Calculated properties

[DFT (r2SCAN)] cubic GaIn8Pd3 (Pm-3m): C_abs/V of a small sphere in water (400–700 nm) = 11 μm²/μm³, C_abs/V of a small sphere in water (700–1350 nm) = 3.6 μm²/μm³
[MACE-MPA-0 (machine-learned potential)] rhombohedral ordered LaAs0.5Sb0.5 (R-3m), Se dopant on an As site (Se_As), 1/7 substitution: substitution energy = -1.3 eV